Calculated properties

LaLuO3 [R-3, rhombohedral] by DFT (r2SCAN) → unit cell volume (hexagonal axes) 466.4 Å³, number of formula units Z 6, volume per atom 15.55 Å³
SrGeV2O8 [P-3, trigonal] by DFT (r2SCAN) → unit cell volume (12 atoms) 163.2 Å³
CaAc2Te2F4 [P-3m1, trigonal] by hybrid DFT (HSE06) → unit cell volume 202.1 Å³, number of formula units Z 1, volume per atom 22.46 Å³
RuNi2Ge3 [P4/mmm] by DFT (PBEsol) → unit cell volume (6 atoms) 77.20 Å³
LaRu2In2B [P4/mmm] by SCAN → unit cell volume 110.8 Å³, number of atoms in the cell 6, volume per atom 18.47 Å³
YCr2B6 [Immm, orthorhombic] by DFT (r2SCAN) → unit cell volume (18 atoms) 165.4 Å³
LaAgSb2 [P4/nmm, tetragonal] by rVV10 → unit cell volume (8 atoms) 220.8 Å³
MgW6O12 [R3, rhombohedral] by DFT (r2SCAN) → unit cell volume (hexagonal axes, Z = 3) 731.9 Å³
Ta4Mo7B8 [Immm, orthorhombic] by DFT (PBE) → unit cell volume (38 atoms) 443.1 Å³, volume per atom 11.66 Å³
Si2GeO6 [C222, orthorhombic] by DFT (PBEsol) → unit cell volume (18 atoms) 263.8 Å³, volume per atom 14.66 Å³
Al2AsSb [R3m, rhombohedral] by DFT (PBEsol) → unit cell volume (hexagonal axes) 312.5 Å³, number of formula units Z 3
γ-CuI [F-43m, cubic] by PBE+D3(BJ) → unit cell volume 212.4 Å³, number of formula units Z 4